{"formula": "RaSr3Pd2O4F4", "sg": "P4mm", "xc": "DFT (r2SCAN)", "transport spin polarisation [%]": -14}
{"formula": "tetragonal Rb4Np3O10", "sg": "I4/mmm", "xc": "r²SCAN+U", "transport spin polarisation [%]": 100}